First-principles data

## lithium nickel fluoride (LiNiF3) (No. 62)
HSE06 results
computed E_g (direct): 6.24 eV

## nickel ruthenium fluoride (NiRuF6) (No. 148)
r2SCAN+rVV10 results
computed E_g (direct): 0.65 eV

## lanthanum silver nickel oxide (La2AgNiO5) (No. 127)
r2SCAN results
computed E_g (direct): 0.36 eV

## strontium lutetium hafnium oxide (SrLu2HfO6) (No. 4)
HSE06 results
computed E_g (direct): 5.50 eV

## calcium beryllium vanadium nitride (CaBeVN3) (No. 9)
r2SCAN results
computed E_g (direct): 1.91 eV

## cesium potassium iron oxide (Cs2K4Fe2O5) (No. 12)
PBE results
computed E_g (direct): 1.52 eV

## alpha-quartz GeO2 (P3121)
HSE06 results
computed E_g (direct): 5.53 eV
expt.: band gap 6.6 eV (hexagonal, quartz type)

## sodium scandium sulfide (NaScS2) (No. 166)
HSE06 results
computed E_g (direct): 3.67 eV

## rubidium manganese oxide (RbMnO2) (No. 31)
r2SCAN+U+rVV10 results
computed E_g (direct): 2.31 eV

## Zn2SnGeN4 (P-42m)
HSE06 results
computed E_g (direct): 1.82 eV

## Aurivillius-phase barium bismuth niobate
HSE06 results
computed E_g (direct): 3.22 eV

## chromium vanadium tungsten oxide (Cr2VWO8) (No. 71)
r2SCAN+U results
computed E_g (direct): 0.44 eV